Computed values

Ca<sub>3</sub>Pd<sub>7</sub>Sb<sub>4</sub> in #12; r²SCAN; energy above hull: 15 meV/atom; cohesive energy: 4.01 eV/atom; states at Fermi level: 0.39 per eV per atom; unenhanced Sommerfeld coefficient: 13.0 mJ/(mol K²); density: 7.82 g/cm³; formation energy with spin-orbit coupling: -0.784 eV/atom
Ca<sub>3</sub>Au in #11; r²SCAN; energy above hull: 38 meV/atom; cohesive energy: 2.88 eV/atom; states at Fermi level: 0.85 per eV per atom; unenhanced Sommerfeld coefficient: 8.04 mJ/(mol K²); density: 3.89 g/cm³; formation energy with spin-orbit coupling: -0.475 eV/atom
zirconium trichloride (ZrCl3) in #12; r2SCAN+rVV10; vibrational entropy (50 K): 16.4 J/(mol K); vibrational entropy (100 K): 45.6 J/(mol K); vibrational entropy (200 K): 95.6 J/(mol K); vibrational entropy (298 K): 131.2 J/(mol K); vibrational entropy (600 K): 198.0 J/(mol K); vibrational entropy (1000 K): 248.0 J/(mol K) [experiment: ZrCl3 (trigonal, P-3m1): standard entropy = 145.6 J/(mol K) (298 K)]
HfZr<sub>2</sub>IrAu<sub>2</sub>In<sub>3</sub> in #38; r²SCAN; energy above hull: 84 meV/atom; cohesive energy: 4.90 eV/atom; states at Fermi level: 0.48 per eV per atom; unenhanced Sommerfeld coefficient: 10.08 mJ/(mol K²); density: 11.84 g/cm³; formation energy with spin-orbit coupling: -0.602 eV/atom
CaYRhPd in #216; r²SCAN; energy above hull: 75 meV/atom; cohesive energy: 4.63 eV/atom; states at Fermi level: 0.32 per eV per atom; unenhanced Sommerfeld coefficient: 3.04 mJ/(mol K²); density: 6.87 g/cm³
Ba<sub>4</sub>PdZn in #15; r²SCAN; energy above hull: 74 meV/atom; cohesive energy: 2.52 eV/atom; states at Fermi level: 0.74 per eV per atom; unenhanced Sommerfeld coefficient: 10.56 mJ/(mol K²); density: 4.45 g/cm³
YPd3 in I4/mmm; r²SCAN; energy above hull: 44 meV/atom; cohesive energy: 4.94 eV/atom; states at Fermi level: 0.43 per eV per atom; unenhanced Sommerfeld coefficient: 4.08 mJ/(mol K²); density: 9.82 g/cm³ [experiment: YPd3 (Pm-3m): Sommerfeld coefficient = 3.5 mJ/(mol K²)]
Ba<sub>8</sub>In in #139; r²SCAN; energy above hull: 48 meV/atom; cohesive energy: 2.18 eV/atom; states at Fermi level: 0.86 per eV per atom; unenhanced Sommerfeld coefficient: 18.18 mJ/(mol K²); density: 3.79 g/cm³